First-principles data

| Crystal | Symmetry | Functional | Result |
|---|---|---|---|
| Fr3CsAt4 | Im-3m | r²SCANh | unit cell volume 864.8 Å³; number of atoms in the cell 16 |
| Heusler FeCo2Ge | Fm-3m | GGA-PBE | unit cell volume (16 atoms) 189.6 Å³ |
| LaCu3Zn2 | P6/mmm | r2SCAN meta-GGA | unit cell volume 98.88 Å³; number of formula units Z 1 |
| Ti2NbVS8 | Pmmm | GGA-PBE | unit cell volume 234.3 Å³; number of formula units Z 1 |
| Rb2ReCl4F2 | C2/m | r²SCAN+rVV10 | unit cell volume 422.8 Å³; number of formula units Z 2 |
| Sc6As4TeS | C2/m | PET-MAD-S 1.6 (machine-learned potential) | unit cell volume 499.9 Å³; number of atoms in the cell 24 |
| pyrite-type manganese disulfide | - | vdW-DF3-opt2 | unit cell volume 165.7 Å³; number of formula units Z 4 |
| Ba8LaYO10 | P4 | SevenNet-0 (machine-learned potential) | unit cell volume (20 atoms) 421.5 Å³ |